orthorhombic Ca$_2$Ag$_7$ (space group Cmcm, orthorhombic) by r²SCAN → intensity reflection coefficient at 450 nm 69 %, intensity reflection coefficient at 550 nm 81 %, intensity reflection coefficient at 633 nm 83 %, intensity reflection coefficient at 650 nm 84 %
orthorhombic Ca$_4$GaAl$_3$ (space group Pmm2, orthorhombic) by r²SCAN → intensity reflection coefficient at 450 nm 54 %, intensity reflection coefficient at 550 nm 56 %, intensity reflection coefficient at 633 nm 62 %, intensity reflection coefficient at 650 nm 63 %